Simulation summary

Hg4Ti6Ta4O25 (space group P2/c) was studied in r2SCAN+U, where its unit cell volume (78 atoms) equals 976.6 Å³.

ZrVC₂ (space group P4/mmm) was studied in PET-OMAD-S (machine-learned potential), where its cell volume V equals 43.32 Å³, its number of formula units Z equals 1 and its volume per atom equals 10.83 Å³.

TlInF3 (space group I4/mmm) was studied in hybrid DFT (HSE06), where its unit cell volume (Z = 4) equals 385.0 Å³.

Within DFT-PBEsol, Li₄Co₃OF₈ (space group Cm) is found to have a unit cell volume (32 atoms) of 297.8 Å³.

Within DFT (r2SCAN), NiCu₇ (space group Fm-3m) is found to have a conventional cell volume (32 atoms) of 361.0 Å³.

Cd₃SbI₃ (space group Pm-3m) was studied in optB88-vdW, where its volume of the conventional unit cell equals 233.4 Å³ and its number of formula units Z equals 1.

Within DFT-PBE, Hf₇O₄N₆Cl₂ (space group P-3m1) is found to have a volume of the unit cell (Z = 1) of 268.7 Å³.

W₂Fe₅SiB₂ (space group P4/mbm) was studied in DFT (r2SCAN), where its unit cell volume (20 atoms) equals 205.6 Å³.